First-principles data

r2SCAN gives V3MoGa2C2 (P3m1, trigonal) a PDOS(EF) of vanadium 3d orbitals per eV per atom of V of 0.99, a PDOS(EF) of molybdenum 4d orbitals per eV per atom of Mo of 0.80, a PDOS(EF) of gallium 4s orbitals per eV per atom of Ga of 0.003, a PDOS(EF) of gallium 4p orbitals per eV per atom of Ga of 0.11 and a PDOS(EF) of carbon 2p orbitals per eV per atom of C of 0.042.

r2SCAN gives BaScIn (P4/nmm) a PDOS(EF) of barium 5d orbitals per eV per atom of Ba of 0.019, a PDOS(EF) of scandium 3d orbitals per eV per atom of Sc of 0.035, a PDOS(EF) of indium 5s orbitals per eV per atom of In of 0.00 and a PDOS(EF) of indium 5p orbitals per eV per atom of In of 0.084.

r2SCAN gives Nb7Pt (R-3m, rhombohedral) a PDOS(EF) of niobium 4d orbitals per eV per atom of Nb of 0.53 and a PDOS(EF) of platinum 5d orbitals per eV per atom of Pt of 0.21.

r2SCAN predicts that Ti4Nb3Pt2 (P-3m1, trigonal) has a PDOS(EF) of titanium 3d orbitals per eV per atom of Ti of 0.50, a PDOS(EF) of niobium 4d orbitals per eV per atom of Nb of 0.54 and a PDOS(EF) of platinum 5d orbitals per eV per atom of Pt of 0.10.

r2SCAN gives Hf2IrCu (P4/mmm, tetragonal) a PDOS(EF) of hafnium 5d orbitals per eV per atom of Hf of 0.90, a PDOS(EF) of iridium 5d orbitals per eV per atom of Ir of 0.19 and a PDOS(EF) of copper 3d orbitals per eV per atom of Cu of 0.23.

r2SCAN gives Nb12RuIn3 (Pmmm, orthorhombic) a PDOS(EF) of niobium 4d orbitals per eV per atom of Nb of 0.95, a PDOS(EF) of ruthenium 4d orbitals per eV per atom of Ru of 0.28, a PDOS(EF) of indium 5s orbitals per eV per atom of In of 0.028 and a PDOS(EF) of indium 5p orbitals per eV per atom of In of 0.22.

r2SCAN gives NaPb2IrO6 (R3, rhombohedral) a PDOS(EF) of lead 6s orbitals per eV per atom of Pb of 0.057, a PDOS(EF) of lead 6p orbitals per eV per atom of Pb of 0.056, a PDOS(EF) of iridium 5d orbitals per eV per atom of Ir of 0.99 and a PDOS(EF) of oxygen 2p orbitals per eV per atom of O of 0.17.

r2SCAN gives Y3Pt4Ga2 (C2/m, monoclinic) a PDOS(EF) of yttrium 4d orbitals per eV per atom of Y of 0.74, a PDOS(EF) of platinum 5d orbitals per eV per atom of Pt of 0.25, a PDOS(EF) of gallium 4s orbitals per eV per atom of Ga of 0.053 and a PDOS(EF) of gallium 4p orbitals per eV per atom of Ga of 0.81.

r2SCAN gives Mg3InGa3 (C2/m, monoclinic) a PDOS(EF) of indium 5s orbitals per eV per atom of In of 0.037, a PDOS(EF) of indium 5p orbitals per eV per atom of In of 0.33, a PDOS(EF) of gallium 4s orbitals per eV per atom of Ga of 0.080 and a PDOS(EF) of gallium 4p orbitals per eV per atom of Ga of 0.54.

r2SCAN gives SrY2Pt9 (R-3m, rhombohedral) a PDOS(EF) of strontium 4d orbitals per eV per atom of Sr of 0.34, a PDOS(EF) of yttrium 4d orbitals per eV per atom of Y of 0.46 and a PDOS(EF) of platinum 5d orbitals per eV per atom of Pt of 0.60.

r2SCAN gives Mn3Fe (P4/mmm, tetragonal) a PDOS(EF) of manganese 3d orbitals per eV per atom of Mn of 0.34 and a PDOS(EF) of iron 3d orbitals per eV per atom of Fe of 0.48.

r2SCAN predicts that Zr4NiC3 (P6_3/mmc, hexagonal) has a PDOS(EF) of zirconium 4d orbitals per eV per atom of Zr of 0.29, a PDOS(EF) of nickel 3d orbitals per eV per atom of Ni of 0.27 and a PDOS(EF) of carbon 2p orbitals per eV per atom of C of 0.044.

r2SCAN predicts that CuZn (C2/m, monoclinic) has a PDOS(EF) of copper 3d orbitals per eV per atom of Cu of 0.073 and a PDOS(EF) of zinc 3d orbitals per eV per atom of Zn of 0.007.

r2SCAN gives LaAg6Ga2 (P4/mmm, tetragonal) a PDOS(EF) of lanthanum 5d orbitals per eV per atom of La of 0.91, a PDOS(EF) of lanthanum 4f orbitals per eV per atom of La of 0.089, a PDOS(EF) of silver 4d orbitals per eV per atom of Ag of 0.054, a PDOS(EF) of gallium 4s orbitals per eV per atom of Ga of 0.054 and a PDOS(EF) of gallium 4p orbitals per eV per atom of Ga of 0.55.

r2SCAN gives CuAuZn2 (Pmmn, orthorhombic) a PDOS(EF) of copper 3d orbitals per eV per atom of Cu of 0.080, a PDOS(EF) of gold 5d orbitals per eV per atom of Au of 0.063 and a PDOS(EF) of zinc 3d orbitals per eV per atom of Zn of 0.006.

r2SCAN gives CuAu6Zn2 (P4_2/mnm, tetragonal) a PDOS(EF) of copper 3d orbitals per eV per atom of Cu of 0.11, a PDOS(EF) of gold 5d orbitals per eV per atom of Au of 0.074 and a PDOS(EF) of zinc 3d orbitals per eV per atom of Zn of 0.006.

r2SCAN predicts that BaMg2Ag2Sn2 (R-3m, rhombohedral) has a PDOS(EF) of barium 5d orbitals per eV per atom of Ba of 0.62, a PDOS(EF) of silver 4d orbitals per eV per atom of Ag of 0.033, a PDOS(EF) of tin 5s orbitals per eV per atom of Sn of 0.009 and a PDOS(EF) of tin 5p orbitals per eV per atom of Sn of 0.36.

r2SCAN gives Sr4PdPt3 (Pmm2, orthorhombic) a PDOS(EF) of strontium 4d orbitals per eV per atom of Sr of 0.10, a PDOS(EF) of palladium 4d orbitals per eV per atom of Pd of 0.080 and a PDOS(EF) of platinum 5d orbitals per eV per atom of Pt of 0.10.

r2SCAN predicts that Zr6FeSe2 (P-62m, hexagonal) has a PDOS(EF) of zirconium 4d orbitals per eV per atom of Zr of 0.61, a PDOS(EF) of iron 3d orbitals per eV per atom of Fe of 0.60 and a PDOS(EF) of selenium 4p orbitals per eV per atom of Se of 0.047.

r2SCAN predicts that Y3Rh5B2 (P4/mbm, tetragonal) has a PDOS(EF) of yttrium 4d orbitals per eV per atom of Y of 0.32, a PDOS(EF) of rhodium 4d orbitals per eV per atom of Rh of 0.28 and a PDOS(EF) of boron 2p orbitals per eV per atom of B of 0.24.

r2SCAN gives Sc2InGa (P4/mmm, tetragonal) a PDOS(EF) of scandium 3d orbitals per eV per atom of Sc of 0.90, a PDOS(EF) of indium 5s orbitals per eV per atom of In of 0.026, a PDOS(EF) of indium 5p orbitals per eV per atom of In of 0.21, a PDOS(EF) of gallium 4s orbitals per eV per atom of Ga of 0.030 and a PDOS(EF) of gallium 4p orbitals per eV per atom of Ga of 0.20.

r2SCAN predicts that La12Ga9Ge11 (Amm2, orthorhombic) has a PDOS(EF) of lanthanum 5d orbitals per eV per atom of La of 0.53, a PDOS(EF) of lanthanum 4f orbitals per eV per atom of La of 0.072, a PDOS(EF) of gallium 4s orbitals per eV per atom of Ga of 0.017, a PDOS(EF) of gallium 4p orbitals per eV per atom of Ga of 0.24, a PDOS(EF) of germanium 4s orbitals per eV per atom of Ge of 0.007 and a PDOS(EF) of germanium 4p orbitals per eV per atom of Ge of 0.17.

r2SCAN gives Pd2Pt9Sb (P4/mmm, tetragonal) a PDOS(EF) of palladium 4d orbitals per eV per atom of Pd of 1.52, a PDOS(EF) of platinum 5d orbitals per eV per atom of Pt of 1.26, a PDOS(EF) of antimony 5s orbitals per eV per atom of Sb of 0.16 and a PDOS(EF) of antimony 5p orbitals per eV per atom of Sb of 0.17.

r2SCAN gives Rh5In4Ga (P4/mmm, tetragonal) a PDOS(EF) of rhodium 4d orbitals per eV per atom of Rh of 0.38, a PDOS(EF) of indium 5s orbitals per eV per atom of In of 0.020, a PDOS(EF) of indium 5p orbitals per eV per atom of In of 0.15, a PDOS(EF) of gallium 4s orbitals per eV per atom of Ga of 0.024 and a PDOS(EF) of gallium 4p orbitals per eV per atom of Ga of 0.13.